Computed values

At the HSE level, CoLiO2 (Pmma, No. 51) shows a calculated bandgap energy of 2.57 eV.
According to HSE, K4BaP2Se (I4/mcm) has a calculated bandgap energy of 0.91 eV.
At the PW91 level, Al2Mo (Cmmm, No. 65) shows a calculated bandgap energy of 0.00 eV. In experiments on Al2Mo (phase not stated), the band gap is 0 eV (metallic, no gap).
According to r²SCAN, Ca2Zn2GeN4 (R-3m) has a calculated bandgap energy of 0.77 eV.